Simulation summary

PET-MAD-S 1.6 (machine-learned potential) gives CaAu4Cd2 (space group I4/mmm) a volume of the conventional unit cell (14 atoms) of 284.5 Å³. MACE-MPA-0 (machine-learned potential) gives SnWO5 (space group Pmm2) a volume of the conventional unit cell of 204.0 Å³, a number of atoms in the cell of 14 and a volume per atom of 14.57 Å³. PET-OMAD-S (machine-learned potential) predicts that TiRuAl5 (space group P4/mmm) has a volume of the conventional unit cell of 111.3 Å³ and a number of atoms in the cell of 7. DFT (r2SCAN) gives SrY2H8 (space group P4/mmm) a volume of the conventional unit cell of 162.2 Å³ and a number of atoms in the cell of 11. DFT (PBE) predicts that Au5Ni3Sn8 (space group P-3m1) has a volume of the conventional unit cell of 342.7 Å³ and a number of formula units Z of 1. DFT (r2SCAN) gives NdCr2Fe2Al8 (space group Fmmm) a volume of the conventional unit cell (52 atoms) of 820.6 Å³. DFT (r2SCAN) predicts that Ho5Tm3Ir2Ga2 (space group F-43m) has a volume of the conventional unit cell of 2331 Å³ and a number of atoms in the cell of 96. MACE-MPA-0 (machine-learned potential) gives Sc2Co3Cu2Au2 (space group Fmm2) a volume of the conventional unit cell of 530.7 Å³ and a number of atoms in the cell of 36. DFT (PBE) gives Fe3GaBi (space group R-3m) a volume of the conventional unit cell (hexagonal axes) of 463.9 Å³ and a number of atoms in the cell of 30. DFT (r2SCAN) predicts that boron carbide (space group Cm) has a volume of the conventional unit cell (30 atoms) of 216.6 Å³. MACE-MPA-0 (machine-learned potential) predicts that aluminum phosphide (space group P42/mnm) has a volume of the conventional unit cell (Z = 4) of 172.4 Å³. MACE-MPA-0 (machine-learned potential) gives Na3Ca2BiO6 (space group Fddd) a volume of the conventional unit cell of 1339 Å³ and a number of atoms in the cell of 96. r2SCAN+rVV10 predicts that monoclinic ferroelectric tin thiohypodiphosphate has a volume of the conventional unit cell of 467.0 Å³ and a number of atoms in the cell of 20. DFT (r2SCAN) gives CaLaRu2Sn2 (space group P4mm) a volume of the conventional unit cell (6 atoms) of 147.1 Å³. DFT (r2SCAN) gives Hf4Pd (space group I4/mmm) a volume of the conventional unit cell (10 atoms) of 205.4 Å³. PET-OMat-S (machine-learned potential) gives ZrGe2SiO8 (space group C2) a volume of the conventional unit cell of 430.4 Å³ and a number of atoms in the cell of 24. DFT (PBEsol) gives SnGe2Se3 (space group P3m1) a volume of the conventional unit cell (6 atoms) of 138.9 Å³ and a volume per atom of 23.16 Å³. DFT (r2SCAN) gives PdNi2SnIn6 (space group Pm) a volume of the conventional unit cell (Z = 1) of 211.3 Å³. DFT (r2SCAN) gives Li2MoO4 (space group R-3) a volume of the conventional unit cell (hexagonal axes) of 1691 Å³, a number of atoms in the cell of 126 and a volume per atom of 13.42 Å³. hybrid DFT (HSE06) predicts that Cs2KInP2 (space group Ibam) has a volume of the conventional unit cell (Z = 4) of 841.7 Å³. PET-OMat-S (machine-learned potential) gives Pb4SnS5 (space group R-3m) a volume of the conventional unit cell (hexagonal axes, 30 atoms) of 798.6 Å³. DFT (PBE) predicts that CdMg3O4 (space group Cm) has a volume of the conventional unit cell of 213.0 Å³ and a number of formula units Z of 2. r2SCAN+rVV10 predicts that Sr2As3O9I (space group P-3) has a volume of the conventional unit cell (Z = 2) of 472.5 Å³ and a volume per atom of 15.75 Å³. DFT (PBEsol) predicts that Sb2Ir2O7 (space group Fd-3m) has a volume of the conventional unit cell of 1046 Å³ and a number of formula units Z of 8. r2SCAN+rVV10 predicts that NbPSe (space group Immm) has a volume of the conventional unit cell of 209.3 Å³ and a number of atoms in the cell of 12. EAM (force field) predicts that Co2Pt2Ni3 (space group I4/mmm) has a volume of the conventional unit cell of 168.9 Å³ and a number of formula units Z of 2. r2SCAN+rVV10 predicts that Pr4Te3Se (space group R-3m) has a volume of the conventional unit cell (hexagonal axes, 24 atoms) of 749.8 Å³. DFT (PBEsol) predicts that NiIn2 (space group P-3m1) has a volume of the conventional unit cell of 56.43 Å³ and a number of atoms in the cell of 3. DFT (r2SCAN) gives YCdAl (space group Cmcm) a volume of the conventional unit cell (Z = 4) of 274.2 Å³. hybrid DFT (HSE06) gives chromium diselenide (space group Pa-3) a volume of the conventional unit cell (Z = 4) of 229.3 Å³. DFT (r2SCAN) gives CaMg2Pt (space group Pnma) a volume of the conventional unit cell (Z = 4) of 356.2 Å³. hybrid DFT (HSE06) predicts that ScBiSe3 (space group P21/m) has a volume of the conventional unit cell of 287.2 Å³ and a number of formula units Z of 2.